r²SCAN run on orthorhombic TiCu4Zn (Pmmm) (remark: metallic, and in good metals electrons carry most of the heat) finished: bulk/shear modulus ratio = 3.04, compressional wave velocity = 5.07 km/s, transverse sound velocity = 2.43 km/s, Debye velocity = 2.73 km/s, θD = 349 K, amorphous limit of the lattice thermal conductivity = 1.0 W/(m·K)
r²SCAN run on orthorhombic Sc2SnP (Cmcm) (remark: metallic, and in good metals electrons carry most of the heat) finished: bulk/shear modulus ratio = 1.69, compressional wave velocity = 5.71 km/s, transverse sound velocity = 3.28 km/s, Debye velocity = 3.64 km/s, θD = 390 K, amorphous limit of the lattice thermal conductivity = 0.88 W/(m·K)
r²SCAN run on monoclinic Ti4PTe5 (C2/m) (remark: metallic, and in good metals electrons carry most of the heat) finished: bulk/shear modulus ratio = 1.45, compressional wave velocity = 4.14 km/s, transverse sound velocity = 2.48 km/s, Debye velocity = 2.74 km/s, θD = 284 K, amorphous limit of the lattice thermal conductivity = 0.61 W/(m·K)
r²SCAN run on tetragonal TiPt12Ga3 (P4/mmm) (remark: metallic, and in good metals electrons carry most of the heat) finished: bulk/shear modulus ratio = 2.83, compressional wave velocity = 4.44 km/s, transverse sound velocity = 2.18 km/s, Debye velocity = 2.44 km/s, θD = 295 K, amorphous limit of the lattice thermal conductivity = 0.81 W/(m·K)
r2SCAN+rVV10 run on Zr2GaTe (Cmcm) (remark: metallic, and in good metals electrons carry most of the heat) finished: bulk/shear modulus ratio = 1.29, compressional wave velocity = 4.34 km/s, transverse sound velocity = 2.68 km/s, Debye velocity = 2.95 km/s, θD = 313 K, amorphous limit of the lattice thermal conductivity = 0.68 W/(m·K)
r2SCAN+rVV10 run on Cs3LaAc2S6 (C2/m) finished: bulk/shear modulus ratio = 1.86, compressional wave velocity = 3.74 km/s, transverse sound velocity = 2.09 km/s, Debye velocity = 2.33 km/s, θD = 215 K, amorphous limit of the lattice thermal conductivity = 0.42 W/(m·K)
r²SCAN run on tetragonal Y5Mg4Ga (P4/mmm) (remark: metallic, and in good metals electrons carry most of the heat) finished: bulk/shear modulus ratio = 1.65, compressional wave velocity = 4.77 km/s, transverse sound velocity = 2.77 km/s, Debye velocity = 3.07 km/s, θD = 306 K, amorphous limit of the lattice thermal conductivity = 0.64 W/(m·K)
r2SCAN+rVV10 run on monoclinic CuC10N3H9Cl2 (C2) finished: bulk/shear modulus ratio = 2.15, compressional wave velocity = 3.56 km/s, transverse sound velocity = 1.91 km/s, Debye velocity = 2.13 km/s, θD = 288 K, amorphous limit of the lattice thermal conductivity = 0.85 W/(m·K)
r²SCAN run on trigonal CsRuInH6 (P312) finished: bulk/shear modulus ratio = 4.29, compressional wave velocity = 3.40 km/s, transverse sound velocity = 1.44 km/s, Debye velocity = 1.62 km/s, θD = 198 K, amorphous limit of the lattice thermal conductivity = 0.59 W/(m·K)
r²SCAN run on GdFe4B (P6/mmm) (remark: metallic, and in good metals electrons carry most of the heat) finished: bulk/shear modulus ratio = 1.71, compressional wave velocity = 5.62 km/s, transverse sound velocity = 3.22 km/s, Debye velocity = 3.58 km/s, θD = 451 K, amorphous limit of the lattice thermal conductivity = 1.2 W/(m·K)
r2SCAN+U run on La2MgMnO6 (C2/m) finished: bulk/shear modulus ratio = 2.65, compressional wave velocity = 6.23 km/s, transverse sound velocity = 3.12 km/s, Debye velocity = 3.50 km/s, θD = 460 K, amorphous limit of the lattice thermal conductivity = 1.3 W/(m·K)
r²SCAN run on orthorhombic HoCoSn (Pnma) (remark: metallic, and in good metals electrons carry most of the heat) finished: bulk/shear modulus ratio = 1.56, compressional wave velocity = 4.00 km/s, transverse sound velocity = 2.36 km/s, Debye velocity = 2.61 km/s, θD = 283 K, amorphous limit of the lattice thermal conductivity = 0.64 W/(m·K)
r2SCAN+rVV10 run on triclinic C16H28N2O4 (P-1) finished: bulk/shear modulus ratio = 2.39, compressional wave velocity = 3.84 km/s, transverse sound velocity = 1.99 km/s, Debye velocity = 2.23 km/s, θD = 332 K, amorphous limit of the lattice thermal conductivity = 1.1 W/(m·K)
r²SCAN run on hexagonal Cu6AuGa (P-6m2) (remark: metallic, and in good metals electrons carry most of the heat) finished: bulk/shear modulus ratio = 3.18, compressional wave velocity = 4.55 km/s, transverse sound velocity = 2.14 km/s, Debye velocity = 2.41 km/s, θD = 308 K, amorphous limit of the lattice thermal conductivity = 0.90 W/(m·K)
r²SCAN run on Mg2Ni3Zn (P63/mmc) (remark: metallic, and in good metals electrons carry most of the heat) finished: bulk/shear modulus ratio = 2.45, compressional wave velocity = 5.62 km/s, transverse sound velocity = 2.89 km/s, Debye velocity = 3.23 km/s, θD = 405 K, amorphous limit of the lattice thermal conductivity = 1.1 W/(m·K)
r²SCAN run on orthorhombic Pd5Ga3 (Pbam) (remark: metallic, and in good metals electrons carry most of the heat) finished: bulk/shear modulus ratio = 3.99, compressional wave velocity = 4.53 km/s, transverse sound velocity = 1.96 km/s, Debye velocity = 2.22 km/s, θD = 270 K, amorphous limit of the lattice thermal conductivity = 0.79 W/(m·K)